Simulation summary

Crystal & Symmetry & Functional & Remark & Result \\
\hline
Ti-Nb-Al compound TiNb$_{2}$Al & P4$_{2}$/mmc, #131 & r2SCAN & - & unit cell volume 137.2 Å³; number of atoms in the cell 8 \\
strontium scandium tantalum oxide (Sr$_{2}$ScTaO$_{6}$) & C2/c, #15 & MACE-MPA-0 (machine-learned potential) & - & unit cell volume (Z = 4) 539.8 Å³ \\
CsCl-type RuTi & - & optB88-vdW & - & unit cell volume 29.29 Å³; number of atoms in the cell 2; volume per atom 14.64 Å³ \\
Sb$_{2}$AsTe & R$\bar{3}$m, #166 & r2SCAN & - & unit cell volume (hexagonal axes, 12 atoms) 332.3 Å³ \\
Tl2AlCr2Te6 & C2/m & r²SCAN+rVV10 & - & unit cell volume 651.9 Å³; number of atoms in the cell 22 \\
ZrTa2B6 & P6/mmm & r2SCAN & - & unit cell volume 85.14 Å³; number of atoms in the cell 9; volume per atom 9.460 Å³ \\
Hf-Rh-Pd-Zn compound HfRhPdZn & I$\bar{4}$m2, #119 & PBEsol & - & unit cell volume 122.1 Å³; number of formula units Z 2; volume per atom 15.27 Å³ \\
Mg-Au compound MgAu$_{3}$ & P6$_{3}$/mmc, #194 & MACE-MPA-0 (machine-learned potential) & - & unit cell volume 143.0 Å³; number of formula units Z 2; volume per atom 17.87 Å³ \\
Sc-Mg-Al compound ScMg$_{2}$Al & Pmmm, #47 & r2SCAN & - & unit cell volume 82.04 Å³; number of atoms in the cell 4 \\
Sr-Ca-La-Rh compound SrCaLa$_{2}$Rh & P4/mmm, #123 & PBEsol & - & unit cell volume 180.4 Å³; number of formula units Z 1 \\
Zn & Fmmm & PET-OMat-S (machine-learned potential) & doubtful: it relaxed to a cell whose proportions differ from the given one's by over 8% & unit cell volume (4 atoms) 61.80 Å³ \\
epsilon-ferric oxide & - & r²SCAN+U & - & unit cell volume (Z = 8) 427.2 Å³ \\